First-principles data

Calculations on Mo8Co [No. 139] with PBEsol yield a bulk modulus of 268 GPa.
Calculations on the complex formed by hydrogen in an interstitial position and a gallium-on-zinc substitution in wurtzite ZnO [No. 186] with HSE06 yield a binding energy (positive if they attract) (Fermi level at the valence band's top) of -0.53 eV, a binding energy (positive if they attract) (Fermi level at mid-gap) of -0.53 eV, a binding energy (positive if they attract) (Fermi level at the conduction band's bottom) of -0.53 eV and a binding energy (positive if they attract) (between neutral defects) of -0.53 eV.
With PBEsol, we obtain for a platinum-on-manganese substitution (11-fold site) in Mn2Ge [No. 194] (1 in 24) a substitution energy of -0.18 eV.
Calculations on MgCdHgSe3 [C2221] with PBEsol yield a bulk modulus of 50 GPa.
With r2SCAN+rVV10, we obtain for a film of MgO (100) on PrSF (001) a work of separation of 0.36 J/m², a shortest distance across of 3.06 Å and an interface dipole of -0.25 eV.
Calculations on BaSr2SnO [No. 123] with PBEsol yield a formation energy of -1.53 eV/atom.
With r2SCAN shifted to the HSE06 gap, we obtain for Ag2PdF4 [P21/c] an onset of direct absorption at 1 per μm of 3.25 eV, a computed onset above band gap of 0.38 eV, an onset of direct absorption at 10 per μm of 3.95 eV, a direct absorption at 589 nm of 0.00 per μm and an efficiency of an ideal solar cell 0.5 μm thick by direct absorption of 2.4 %.
With r2SCAN with HSE06 band edges, we obtain for a lithium-on-calcium substitution in monoclinic Sr2CaWO6 a transition level above valence band (0/-1) of 1.19 eV and a transition level below conduction band (0/-1) of 3.44 eV.
Calculations on CaLa2MgIr [No. 123] with r²SCAN yield a formation energy of -0.36 eV/atom.
With r2SCAN+rVV10, we obtain for Ti substituting for Zr in ZrRuI6 [P31m] (1 in 6) (remark: doubtful: it includes the strain energy of another functional's geometry) a substitution energy of 0.99 eV.
With optPBE-vdW, we obtain for VCu [No. 11] a density of states within about 0.2 eV of the Fermi level of 0.978 states/eV per atom.
With HSE06, we obtain for RbNaMgP2O7 [No. 36] an electronic permittivity of 2.14, a refractive index of 1.46, a birefringence of 0.018, a reflectance below the gap of 0.035 and an electronic polarisability of 12.2 Å³ per formula unit.